- PbO (plumbous oxide) (Pm-3m): r2SCAN unit cell volume (2 atoms) 32.21 Å³